| compound | space group | system | theory | remark | result |
|---|---|---|---|---|---|
| Hf3As2 | Pnma | - | r²SCAN | - | mean Bader charge (Hf) 1.21 e; mean Bader charge (As) -1.81 e |
| RbBaSb | P6₃/mmc, hexagonal | - | r²SCAN | - | share of the positive part of the expansion at 300 K that modes with a negative Grüneisen parameter cancel, by r2SCAN 0.00 % |
| Rb2Pd3S4 | Fmmm | - | r²SCAN | - | distance to the next valence band 0.02 eV |
| L12 Ni₃Sn | Pm3̄m, cubic | at a temperature of 600 K | r²SCAN | metallic, and in good metals electrons carry most of the heat; by r2SCAN, their part is 20 W/(m K) at 300 K; the lattice part leaves out scattering by electrons, so may be too high | lattice thermal conductivity 5.1 W/(m K); isotopically pure lattice thermal conductivity 5.2 W/(m K); lattice thermal conductivity in 100 nm grains 4.3 W/(m K); lattice thermal diffusivity 1.6 mm²/s; isochoric heat capacity 3.25 MJ/(m³ K); heat capacity weighted anharmonic linewidth percent of frequency 2.6 |